Simulation summary

| compound | symmetry | theory | result |
|---|---|---|---|
| Nb4Pd5Pt | Amm2 | r²SCAN | unit-cell volume 318.7 Å³; number of atoms in the cell 20; volume per atom 15.94 Å³ |
| LiInSi2O6 | C2/c | r²SCAN | volume of the conventional unit cell (Z = 4) 450.8 Å³ |
| Re2Fe3Si | P63/mmc | r²SCAN | unit cell volume 146.4 Å³; number of atoms in the cell 12 |
| Ta3V2SiC | Fd-3m | PBEsol | cell volume (112 atoms) 1539 Å³ |
| La3InS | Pm-3m | PBEsol | unit-cell volume (Z = 1) 160.3 Å³ |
| Ba2Pt9B6 | P6/mmm | r²SCAN | volume of the conventional unit cell (Z = 1) 267.9 Å³ |
| Fr2TeCl6 | Fm-3m | PBEsol | volume of the conventional unit cell 1173 Å³; number of formula units Z 4 |
| K2TcOCl4 | P4/mmm | r2SCAN+rVV10 | volume of the conventional unit cell 192.0 Å³; number of atoms in the cell 8 |
| Rb2MgGeCl6 | Pmc21 | r2SCAN+rVV10 | unit cell volume 532.6 Å³; number of formula units Z 2 |
| MoO2F2 | Pmc21 | r2SCAN+rVV10 | unit cell volume (Z = 2) 196.1 Å³; volume per atom 19.61 Å³ |
| Sr6CTeCl6 | P4/mmm | PET-OMat-S (machine-learned potential) | volume of the conventional unit cell 450.4 Å³; number of atoms in the cell 14 |
| TaTi2MoP4 | Pmm2 | r²SCAN | conventional cell volume 122.5 Å³; number of formula units Z 1 |
| Ba4Mg3ZnAl2 | Cm | r²SCAN | cell volume (20 atoms) 678.3 Å³ |
| LiC6 | P6/mmm | r2SCAN+rVV10 | volume of the unit cell (Z = 1) 58.03 Å³; volume per atom 8.290 Å³ |
| FeGe | Pm-3m | rVV10 | unit cell volume (Z = 1) 25.05 Å³; volume per atom 12.53 Å³ |
| CsRbNaIrCl6 | F-43m | MACE-MPA-0+D3(BJ) (machine-learned potential) | unit cell volume 1074 Å³; number of atoms in the cell 40 |